Calculated properties

tetragonal BaErMn2O5 in P4/nmm / r2SCAN+U / total magnetic moment μ_tot excluding 4f electrons 0.00 μB per formula unit
monoclinic SmMnTeO6 in Cc / r2SCAN+U / total magnetic moment μ_tot excluding 4f electrons 4 μB per formula unit / magnetization excluding 4f moments 0.40 T
orthorhombic BaEr2CoO5 in Immm / r2SCAN+U / total magnetic moment μ_tot excluding 4f electrons 0.00 μB per formula unit
tetragonal DyMn12 in I-4m2 / r2SCAN / total magnetic moment μ_tot excluding 4f electrons 0.00 μB per formula unit
ErTi2Ga4 in I4/mmm / r2SCAN / total magnetic moment μ_tot excluding 4f electrons 0.00 μB per formula unit
orthorhombic Er6CoTe2 in Amm2 / r2SCAN+rVV10 / total magnetic moment μ_tot excluding 4f electrons 0.00 μB per formula unit
hexagonal Tm6Co30P19 in P-6 / r2SCAN / total magnetic moment μ_tot excluding 4f electrons 8.81 μB per formula unit / magnetization excluding 4f moments 0.16 T / P(E_F) in % without 4f magnetic moments 25
orthorhombic Tm2NpN4 in Pbam / r2SCAN / total magnetic moment μ_tot excluding 4f electrons 0.00 μB per formula unit